{"compound": "hexagonal Ba2RhCu(0001)", "space_group": "#194", "method": "RPBE", "adsorption energy of N by RPBE [eV]": 0.64}
{"compound": "orthorhombic LaNiAl(101)", "space_group": "#62", "method": "RPBE", "adsorption energy of N by RPBE [eV]": -1.30}